Simulation summary

[r2SCAN meta-GGA] CuPd₁₂Mg₃ [P4/mmm]: E_above_hull = 14 meV/atom, cohesive energy of the solid = 4.00 eV atom⁻¹, total density of states (TDOS) at E_F = 0.95 per eV per atom, unrenormalised electronic heat capacity coefficient = 36.0 mJ/(mol K²), density = 9.84 g cm⁻³
[r2SCAN meta-GGA] L21 GaTiFe₂: E_above_hull = 103 meV/atom, cohesive energy of the solid = 4.40 eV atom⁻¹, total density of states (TDOS) at E_F = 1.41 per eV per atom, unrenormalised electronic heat capacity coefficient = 13.28 mJ/(mol K²), density = 7.19 g cm⁻³
[r2SCAN meta-GGA] Fe₈VY₃ [R3m]: E_above_hull = 74 meV/atom, cohesive energy of the solid = 4.51 eV atom⁻¹, total density of states (TDOS) at E_F = 0.40 per eV per atom, unrenormalised electronic heat capacity coefficient = 11.3 mJ/(mol K²), density = 6.69 g cm⁻³
[r2SCAN meta-GGA] Ir₈Eu₄As₇ [P2₁/m]: E_above_hull = 0.0 meV/atom, cohesive energy of the solid = 5.30 eV atom⁻¹, total density of states (TDOS) at E_F = 0.60 per eV per atom, unrenormalised electronic heat capacity coefficient = 27.0 mJ/(mol K²), density = 12.26 g cm⁻³, formation energy E_f calculated with spin–orbit coupling (SOC) = -0.774 eV atom⁻¹
[r2SCAN meta-GGA] Ga₂CuNi₅ [Pbam]: E_above_hull = 13 meV/atom, cohesive energy of the solid = 4.36 eV atom⁻¹, total density of states (TDOS) at E_F = 0.65 per eV per atom, unrenormalised electronic heat capacity coefficient = 12.24 mJ/(mol K²), density = 9.20 g cm⁻³
[r2SCAN meta-GGA] Pt₅Rh₄V₄ [I4/m]: E_above_hull = 70 meV/atom, cohesive energy of the solid = 5.77 eV atom⁻¹, total density of states (TDOS) at E_F = 0.73 per eV per atom, unrenormalised electronic heat capacity coefficient = 22.2 mJ/(mol K²), density = 14.34 g cm⁻³, formation energy E_f calculated with spin–orbit coupling (SOC) = -0.466 eV atom⁻¹
[r2SCAN meta-GGA] ordered BaZn₂Ge₀.₅Si₁.₅ [P4̄m2]: E_above_hull = 38 meV/atom, cohesive energy of the solid = 3.12 eV atom⁻¹, total density of states (TDOS) at E_F = 0.26 per eV per atom, unrenormalised electronic heat capacity coefficient = 3.05 mJ/(mol K²), density = 5.53 g cm⁻³
[r2SCAN meta-GGA] Ga₂Zn₂Au₃ [C2/m]: E_above_hull = 59 meV/atom, cohesive energy of the solid = 2.87 eV atom⁻¹, total density of states (TDOS) at E_F = 0.30 per eV per atom, unrenormalised electronic heat capacity coefficient = 4.90 mJ/(mol K²), density = 11.85 g cm⁻³, formation energy E_f calculated with spin–orbit coupling (SOC) = -0.185 eV atom⁻¹